At the MS-PBEl level, Sr4SSe3 (P4/mmm) shows a volume of 31.0 A^3/atom.
According to DFT (r2SCAN), Sc8CTe4S3 (R-3m) has a volume of 20.6 A^3/atom.
At the SOGGA level, monoclinic Na₄Ni₅Pd (Cm, no. 8) shows a volume of 17.2 A^3/atom.
According to DFT (r2SCAN), tetragonal IrCuIn₄ (I4/mcm, no. 140) has a volume of 20.0 A^3/atom.
According to DFT (r2SCAN), tetragonal SrPd₂Al₂ (I4/mmm, no. 139) has a volume of 20.2 A^3/atom.
At the DFT (r2SCAN) level, monoclinic Co₂RhIrSe₈ (P2/m, no. 10) shows a volume of 18.5 A^3/atom.
At the r2SCAN+rVV10 level, BeNiHfS4 (P3m1) shows a volume of 17.5 A^3/atom.
According to DFT (r2SCAN), trigonal Ga₇C (P3̄m1, no. 164) has a volume of 16.7 A^3/atom.